crystal	space group	method	result
CuVP2S6	P1	r2SCAN+rVV10	energy of formation -0.53 eV per atom
LaRh6P4	P-6m2	r2SCAN	electrons per atom (filled shells, La 5d) 2.3; band centre from the Fermi level (filled shells, La 5d) -3.88 eV; electrons per atom (filled shells, La 4f) 0.3; band centre from the Fermi level (filled shells, La 4f) -2.59 eV; electrons per atom (filled shells, Rh 4d) 8.2; band centre from the Fermi level (filled shells, Rh 4d) -3.35 eV
CuTe	P42/mnm	SevenNet-0 (machine-learned potential)	lowest optical phonon at the zone centre (negative if imaginary) 18.64 cm⁻¹
BaLa5Sb2Te4	P4/mmm	r2SCAN+rVV10	density 6.21 g/cm³; energy above competing phases 33 meV/atom; cohesive energy 5.03 eV/atom; states at Fermi level 0.43 per eV per atom